First-principles data

We ran HSE06 with spin–orbit coupling on n-type carriers in jadeite (AlNaO6Si2) in C2/c and found that its thermopower S with 1e+18 carriers/cm³ at 600 K is -476 μV K⁻¹, its thermopower S with 1e+19 carriers/cm³ at 600 K is -281 μV K⁻¹ and its thermopower S with 1e+20 carriers/cm³ at 600 K is -111 μV K⁻¹.